DFT-r2SCAN gives rhombohedral Mg$_{2}$PdSi (R3m, #160) a formation energy per atom of -0.4 eV/atom.

r2SCAN+rVV10 predicts that trigonal Cs$_{2}$CeGdS$_{4}$ (P$\bar{3}$m1, #164) has a formation energy per atom of -2.1 eV/atom.

DFT-HSE06 gives hexagonal La$_{3}$CoInS$_{7}$ (P6$_{3}$, #173) (spins ferromagnetic) (remark: doubtful: it includes the strain energy of another functional's geometry) a formation energy per atom of -1.7 eV/atom.

DFT-HSE06 gives triclinic Cd$_{5}$STe$_{3}$Se (P1, #1) a formation energy per atom of -0.7 eV/atom.